Simulation summary

According to r2SCAN meta-GGA, the bismuth manganese sulfide Bi4MnS7 (space group C2/m, no. 12) has an avg. Bader vol. (Bi) of 22.5 Å^3, an avg. Bader vol. (Mn) of 12.3 Å^3 and an avg. Bader vol. (S) of 27.9 Å^3.